Calculated properties

Within EAM (force field), Co5Pd2Ni5 (C2/m) (remark: without LO-TO splitting) is found to have a top zone-centre optical mode of 298 cm-1. Within r2SCAN+rVV10, TlNdS2 (R-3m) (remark: without LO-TO splitting) is found to have a top zone-centre optical mode of 261 cm-1. Within SevenNet-0 (machine-learned potential), Cr3N2 (R-3m) (same cell size and shape as Mo3N2) (remark: without LO-TO splitting) is found to have a top zone-centre optical mode of 517 cm-1. Within DFT (r2SCAN), InWO4F (C2/m) (remark: without LO-TO splitting) is found to have a top zone-centre optical mode of 1028 cm-1. MoRu4Ge3 (I4/mmm) was studied in PET-OMat-S (machine-learned potential) (remark: without LO-TO splitting), where its top zone-centre optical mode equals 250 cm-1. Within DFT (r2SCAN), Zr2N2Se (P-3m1) (remark: without LO-TO splitting) is found to have a top zone-centre optical mode of 573 cm-1. Within DFT-LDA, Bi3GaO (Pm-3m) (remark: without LO-TO splitting) is found to have a top zone-centre optical mode of 161 cm-1. Pt3Au2 (P-3m1) (+2% biaxial strain parallel to (11-20)) was studied in DFT (r2SCAN) (remark: without LO-TO splitting), where its top zone-centre optical mode equals 140 cm-1.